DFT results

[r2SCAN with spin–orbit coupling] Ag2HgGeTe3Se (Cm) (remark: The undoped crystal's own electrons and holes change the coefficient by 10 μV/K or more up to 10¹⁸ per cm³ at 300 K, up to 10¹⁹ at 600 K and up to 10²⁰ at 900 K, and the second set's often at heavier doping and lower temperature too. Those values, of which some even have their sign reversed, hang on the gap, and on giving electrons and holes the same relaxation time. r2SCAN usually makes a gap too narrow. HSE06 gives these bands a gap of 0.38 eV): undoped Seebeck coefficient (third, 300 K) = -208 μV/K, undoped Seebeck coefficient (third, 600 K) = -144 μV/K, undoped Seebeck coefficient (third, 900 K) = -55 μV/K
[HSE06 with spin–orbit coupling] InS (R-3m): undoped Seebeck coefficient (a, 900 K) = -766 μV/K, undoped Seebeck coefficient (c, 900 K) = 15 μV/K
[r2SCAN with spin–orbit coupling] BaSrGaGeN (P21/m) (remark: The undoped crystal's own electrons and holes change the coefficient by 10 μV/K or more up to 10¹⁹ per cm³ at 300 K, up to 10²⁰ at 600 K and up to 10²⁰ at 900 K, and the second set's often at heavier doping and lower temperature too. Those values hang on the gap, and on giving electrons and holes the same relaxation time. r2SCAN usually makes a gap too narrow. HSE06 gives these bands a gap of 0.37 eV): undoped Seebeck coefficient (best conducting, 300 K) = 234 μV/K, undoped Seebeck coefficient (best conducting, 600 K) = 178 μV/K, undoped Seebeck coefficient (best conducting, 900 K) = 149 μV/K, undoped Seebeck coefficient (second, 300 K) = -228 μV/K, undoped Seebeck coefficient (second, 600 K) = -190 μV/K, undoped Seebeck coefficient (second, 900 K) = -180 μV/K
[r2SCAN with spin–orbit coupling] ScInTe3 (Cmc21) (remark: The undoped crystal's own electrons and holes change the coefficient by 10 μV/K or more up to 10¹⁸ per cm³ at 600 K and up to 10¹⁹ at 900 K, and the second set's often at heavier doping and lower temperature too. Those values hang on the gap, and on giving electrons and holes the same relaxation time. r2SCAN usually makes a gap too narrow. HSE06 gives these bands a gap of 0.86 eV): undoped Seebeck coefficient (c, 300 K) = -586 μV/K, undoped Seebeck coefficient (c, 600 K) = -323 μV/K, undoped Seebeck coefficient (c, 900 K) = -205 μV/K
[r2SCAN with spin–orbit coupling] GeSiSe3 (C2/m) (remark: The undoped crystal's own electrons and holes change the coefficient by 10 μV/K or more up to 10¹⁸ per cm³ at 900 K, and the second set's often at heavier doping and lower temperature too. Those values hang on the gap, and on giving electrons and holes the same relaxation time. r2SCAN usually makes a gap too narrow. HSE06 gives these bands a gap of 1.55 eV): undoped Seebeck coefficient (best conducting, 600 K) = -278 μV/K, undoped Seebeck coefficient (best conducting, 900 K) = -200 μV/K, undoped Seebeck coefficient (second, 600 K) = -860 μV/K, undoped Seebeck coefficient (second, 900 K) = -630 μV/K, undoped Seebeck coefficient (third, 600 K) = -768 μV/K, undoped Seebeck coefficient (third, 900 K) = -624 μV/K
[r2SCAN with spin–orbit coupling] NiRhAs (P4/nmm) (remark: The undoped crystal's own electrons and holes change the coefficient by 10 μV/K or more up to 10²¹ per cm³ at 300 K, up to 10²¹ at 600 K and up to 10²¹ at 900 K, and the second set's often at heavier doping and lower temperature too. Those values, of which some even have their sign reversed, hang on the overlap, and on giving electrons and holes the same relaxation time. r2SCAN can close a real gap. HSE06 gives these bands no gap): undoped Seebeck coefficient (300 K) = -5 μV/K, undoped Seebeck coefficient (600 K) = -10 μV/K, undoped Seebeck coefficient (900 K) = -15 μV/K
[r2SCAN with spin–orbit coupling] InGaTe3 (Cc) (remark: The undoped crystal's own electrons and holes change the coefficient by 10 μV/K or more up to 10¹⁸ per cm³ at 900 K, and the second set's often at heavier doping and lower temperature too. Those values hang on the gap, and on giving electrons and holes the same relaxation time. r2SCAN usually makes a gap too narrow. HSE06 gives these bands a gap of 1.18 eV): undoped Seebeck coefficient (600 K) = -95 μV/K, undoped Seebeck coefficient (900 K) = -127 μV/K
[r2SCAN with spin–orbit coupling] SnSe3 (P21/m) (remark: The undoped crystal's own electrons and holes change the coefficient by 10 μV/K or more up to 10²⁰ per cm³ at 300 K, up to 10²⁰ at 600 K and up to 10²¹ at 900 K, and the second set's often at heavier doping and lower temperature too. Those values hang on the overlap, and on giving electrons and holes the same relaxation time. r2SCAN can close a real gap. HSE06 gives these bands no gap): undoped Seebeck coefficient (best conducting, 300 K) = -5 μV/K, undoped Seebeck coefficient (best conducting, 900 K) = -10 μV/K, undoped Seebeck coefficient (second, 300 K) = 35 μV/K, undoped Seebeck coefficient (second, 600 K) = 56 μV/K, undoped Seebeck coefficient (second, 900 K) = 64 μV/K
[HSE06 with spin–orbit coupling] LiCaSb (Pnma): undoped Seebeck coefficient (600 K) = 160 μV/K, undoped Seebeck coefficient (900 K) = 84 μV/K
[r2SCAN with spin–orbit coupling] Cu3VTe2S2 (Cmm2) (remark: The undoped crystal's own electrons and holes change the coefficient by 10 μV/K or more up to 10¹⁸ per cm³ at 600 K and up to 10¹⁹ at 900 K, and the second set's often at heavier doping and lower temperature too. Those values hang on the gap, and on giving electrons and holes the same relaxation time. r2SCAN usually makes a gap too narrow): undoped Seebeck coefficient (600 K) = 383 μV/K, undoped Seebeck coefficient (900 K) = 301 μV/K
[r2SCAN with spin–orbit coupling] Sr4Bi2O (I4mm) (remark: The undoped crystal's own electrons and holes change the coefficient by 10 μV/K or more up to 10¹⁸ per cm³ at 900 K, and the second set's often at heavier doping and lower temperature too. Those values hang on the gap, and on giving electrons and holes the same relaxation time. r2SCAN usually makes a gap too narrow. HSE06 gives these bands a gap of 0.88 eV): undoped Seebeck coefficient (600 K) = -67 μV/K, undoped Seebeck coefficient (900 K) = -47 μV/K
[r2SCAN with spin–orbit coupling] K5CuSb2 (R-3m) (remark: The undoped crystal's own electrons and holes change the coefficient by 10 μV/K or more up to 10¹⁸ per cm³ at 900 K, and the second set's often at heavier doping and lower temperature too. Those values hang on the gap, and on giving electrons and holes the same relaxation time. r2SCAN usually makes a gap too narrow. HSE06 gives these bands a gap of 1.34 eV): undoped Seebeck coefficient (a, 900 K) = -648 μV/K, undoped Seebeck coefficient (c, 900 K) = -739 μV/K
[HSE06 with spin–orbit coupling] CaAgAs (P-62m): undoped Seebeck coefficient (300 K) = 20 μV/K, undoped Seebeck coefficient (600 K) = 18 μV/K, undoped Seebeck coefficient (900 K) = 17 μV/K
[HSE06 with spin–orbit coupling] CdSnSbP (I212121): undoped Seebeck coefficient (c, 300 K) = -385 μV/K, undoped Seebeck coefficient (c, 600 K) = -205 μV/K, undoped Seebeck coefficient (c, 900 K) = -150 μV/K
[r2SCAN with spin–orbit coupling] Ca2AgTaO6 (P21/m) (remark: The undoped crystal's own electrons and holes change the coefficient by 10 μV/K or more up to 10¹⁸ per cm³ at 600 K and up to 10¹⁹ at 900 K, and the second set's often at heavier doping and lower temperature too. Those values, of which some even have their sign reversed, hang on the gap, and on giving electrons and holes the same relaxation time. r2SCAN usually makes a gap too narrow. HSE06 gives these bands a gap of 1.67 eV): undoped Seebeck coefficient (best conducting, 600 K) = 750 μV/K, undoped Seebeck coefficient (best conducting, 900 K) = -575 μV/K, undoped Seebeck coefficient (second, 600 K) = -786 μV/K, undoped Seebeck coefficient (second, 900 K) = 552 μV/K, undoped Seebeck coefficient (third, 600 K) = -374 μV/K, undoped Seebeck coefficient (third, 900 K) = -262 μV/K
[HSE06 with spin–orbit coupling] Au2SbS2 (C2/m): undoped Seebeck coefficient (best conducting, 600 K) = -816 μV/K, undoped Seebeck coefficient (best conducting, 900 K) = -578 μV/K, undoped Seebeck coefficient (second, 600 K) = -676 μV/K, undoped Seebeck coefficient (second, 900 K) = -459 μV/K, undoped Seebeck coefficient (third, 600 K) = 1101 μV/K, undoped Seebeck coefficient (third, 900 K) = 807 μV/K
[r2SCAN with spin–orbit coupling] AgAlTeSe (I212121): undoped Seebeck coefficient (a, 900 K) = -619 μV/K, undoped Seebeck coefficient (b, 900 K) = -656 μV/K, undoped Seebeck coefficient (c, 900 K) = -701 μV/K
[r2SCAN with spin–orbit coupling] SrHg2Sn2 (C2/m) (remark: The undoped crystal's own electrons and holes change the coefficient by 10 μV/K or more up to 10²¹ per cm³ at 300 K, up to 10²¹ at 600 K and up to 10²¹ at 900 K, and the second set's often at heavier doping and lower temperature too. Those values, of which some even have their sign reversed, hang on the overlap, and on giving electrons and holes the same relaxation time. r2SCAN can close a real gap): undoped Seebeck coefficient (best conducting, 300 K) = 1 μV/K, undoped Seebeck coefficient (best conducting, 600 K) = 1 μV/K, undoped Seebeck coefficient (best conducting, 900 K) = 2 μV/K, undoped Seebeck coefficient (second, 300 K) = -9 μV/K, undoped Seebeck coefficient (second, 600 K) = -20 μV/K, undoped Seebeck coefficient (second, 900 K) = -30 μV/K
[r2SCAN with spin–orbit coupling] Cu2In2SeS3 (C2) (remark: The undoped crystal's own electrons and holes change the coefficient by 10 μV/K or more up to 10¹⁹ per cm³ at 600 K and up to 10²⁰ at 900 K, and the second set's often at heavier doping and lower temperature too. Those values, of which some even have their sign reversed, hang on the gap, and on giving electrons and holes the same relaxation time. r2SCAN usually makes a gap too narrow. HSE06 gives these bands a gap of 1.09 eV): undoped Seebeck coefficient (300 K) = -375 μV/K, undoped Seebeck coefficient (600 K) = -176 μV/K, undoped Seebeck coefficient (900 K) = -119 μV/K
[r2SCAN with spin–orbit coupling] AgCd2AlTe4 (I-42m): undoped Seebeck coefficient (900 K) = -479 μV/K
[r2SCAN with spin–orbit coupling] Bi2TeSe2 (R3m) (remark: The undoped crystal's own electrons and holes change the coefficient by 10 μV/K or more up to 10¹⁸ per cm³ at 300 K, up to 10¹⁹ at 600 K and up to 10²⁰ at 900 K, and the second set's often at heavier doping and lower temperature too. Those values, of which some even have their sign reversed, hang on the gap, and on giving electrons and holes the same relaxation time. r2SCAN usually makes a gap too narrow. HSE06 gives these bands a gap of 0.05 eV): undoped Seebeck coefficient (300 K) = -26 μV/K
[r2SCAN with spin–orbit coupling] cadmium sulfide (R3m): undoped Seebeck coefficient (a, 900 K) = -666 μV/K, undoped Seebeck coefficient (c, 900 K) = -772 μV/K
[r2SCAN with spin–orbit coupling] CuPt-ordered Ga2AsP: undoped Seebeck coefficient (900 K) = -286 μV/K
[HSE06] Li3NdSb2 (P-3m1): undoped Seebeck coefficient (a, 300 K) = -212 μV/K, undoped Seebeck coefficient (a, 600 K) = -166 μV/K, undoped Seebeck coefficient (a, 900 K) = -130 μV/K, undoped Seebeck coefficient (c, 300 K) = 148 μV/K, undoped Seebeck coefficient (c, 600 K) = 124 μV/K, undoped Seebeck coefficient (c, 900 K) = 117 μV/K
[HSE06 with spin–orbit coupling] Al3AsTe3 (Cm): undoped Seebeck coefficient (600 K) = -319 μV/K, undoped Seebeck coefficient (900 K) = -250 μV/K
[r2SCAN with spin–orbit coupling] Pt2SeS3 (C2/m) (remark: The undoped crystal's own electrons and holes change the coefficient by 10 μV/K or more up to 10¹⁹ per cm³ at 900 K, and the second set's often at heavier doping and lower temperature too. Those values, of which some even have their sign reversed, hang on the gap, and on giving electrons and holes the same relaxation time. r2SCAN usually makes a gap too narrow. HSE06 gives these bands a gap of 1.45 eV): undoped Seebeck coefficient (600 K) = -430 μV/K, undoped Seebeck coefficient (900 K) = -314 μV/K
[r2SCAN with spin–orbit coupling] B20 PdGa (remark: The undoped crystal's own electrons and holes change the coefficient by 10 μV/K or more up to 10²¹ per cm³ at 300 K, up to 10²¹ at 600 K and up to 10²¹ at 900 K, and the second set's often at heavier doping and lower temperature too. Those values hang on the overlap, and on giving electrons and holes the same relaxation time. HSE06 gives these bands no gap): undoped Seebeck coefficient (300 K) = 8 μV/K, undoped Seebeck coefficient (600 K) = 16 μV/K, undoped Seebeck coefficient (900 K) = 20 μV/K
[r2SCAN with spin–orbit coupling] Cu2MgSiSe3S (Cm): undoped Seebeck coefficient (best conducting, 900 K) = -535 μV/K, undoped Seebeck coefficient (second, 900 K) = -556 μV/K, undoped Seebeck coefficient (third, 900 K) = -630 μV/K
[HSE06 with spin–orbit coupling] TaIrSi (Pnma): undoped Seebeck coefficient (c, 300 K) = 2 μV/K, undoped Seebeck coefficient (c, 600 K) = 2 μV/K, undoped Seebeck coefficient (c, 900 K) = 3 μV/K
[HSE06 with spin–orbit coupling] Ag2ZnSnTe3S (Cm): undoped Seebeck coefficient (best conducting, 300 K) = -67 μV/K, undoped Seebeck coefficient (best conducting, 600 K) = -3 μV/K, undoped Seebeck coefficient (best conducting, 900 K) = 44 μV/K, undoped Seebeck coefficient (second, 300 K) = -665 μV/K, undoped Seebeck coefficient (second, 600 K) = -418 μV/K, undoped Seebeck coefficient (second, 900 K) = -344 μV/K